{"compound": "W2Ta", "space_group": "Cmcm, #63", "method": "PBEsol", "unit cell volume [Å³]": 194.8, "number of atoms in the cell": 12, "volume per atom [Å³]": 16.23}
{"compound": "BaGa2Ge2O8", "space_group": "P2_1/c, #14", "method": "r²SCAN", "unit cell volume (52 atoms) [Å³]": 820.6, "volume per atom [Å³]": 15.78}
{"compound": "B3 AlP", "method": "r²SCAN", "unit cell volume [Å³]": 164.4, "number of formula units Z": 4}
{"compound": "SrCaSi", "space_group": "P42/mmc", "method": "SevenNet-0 (machine-learned potential)", "unit cell volume [Å³]": 201.1, "number of formula units Z": 2}
{"compound": "ordered Ba0.5Ca0.5H2", "space_group": "Pmc2_1, #26", "method": "rev-vdW-DF2", "unit cell volume [Å³]": 176.8, "number of atoms in the cell": 12}
{"compound": "Ba2N2H", "space_group": "C2/c", "method": "HISS", "unit cell volume (20 atoms) [Å³]": 413.1}
{"compound": "PaMn2Al2", "space_group": "I4/mmm, #139", "method": "r²SCAN", "unit cell volume (10 atoms) [Å³]": 186.1, "volume per atom [Å³]": 18.61}
{"compound": "Cs2Cu3Se3", "space_group": "P4/nmm", "method": "r²SCAN", "unit cell volume (16 atoms) [Å³]": 408.6}